Simulation summary

| formula | symmetry | method | result |
|---|---|---|---|
| BaAgVTe3 | P21/m | DFT (PBEsol) | unit cell volume (Z = 2) 331.0 Å³ |
| trigonal CsNaZn2Sb2 (cesium sodium zinc antimonide) | P-3m1 | vdW-DF3-opt2 | unit-cell volume 180.1 Å³; number of formula units Z 1 |
| monoclinic InGaAlTe3 (indium gallium aluminum telluride) | Cm | rev-vdW-DF2 | cell volume 780.1 Å³; number of formula units Z 4 |
| cubic intermetallic PmAg4Cd | F-43m | DFT (r2SCAN) | unit cell volume (24 atoms) 487.9 Å³ |
| orthorhombic SrCuScTe3 (strontium copper scandium telluride) | Cmcm | r²SCAN+rVV10 | volume of the unit cell (Z = 4) 659.8 Å³ |
| rhombohedral ZnCd4SeTe4 | R3m | DFT (PBEsol) | unit-cell volume (hexagonal axes) 949.2 Å³; number of formula units Z 3 |
| PbSb2O6-type CaSb2O6 | P-31m | PET-OMAD-S (machine-learned potential) | unit cell volume 120.8 Å³; number of atoms in the cell 9 |
| orthorhombic intermetallic MoZn3 | Pmm2 | DFT (r2SCAN) | unit cell volume (Z = 1) 58.05 Å³ |